Compound, Space group, observed, Functional, Result
Sb2S3, C2/m, "Sb2S3 (Pnma): cohesive energy = 3.12 eV per atom (heats of formation), formation enthalpy = -36 kcal/mol (298 K); Sb2S3 (stibnite, Pnma): density = 4.57 g/cm³ (298 K)", r2SCAN+rVV10, ΔE_hull 41 meV per atom; E_coh 3.24 eV/atom; mass density 4.41 g/cm³; formation energy with SOC -0.269 eV/atom
Zr5Ru4Pd, P4/mmm, -, r2SCAN, interband ε_2 at 0.5 eV 67; interband ε_2 at 0.75 eV 43; interband ε_2 at 1 eV 44; interband ε_2 at 1.25 eV 29; interband ε_2 at 1.5 eV 22; interband ε_2 at 2 eV 19